Compound, Space group, Method, Unit-cell volume (57 atoms) [Å³]
In17CrMo3O36, P1, DFT-r2SCAN, 694.8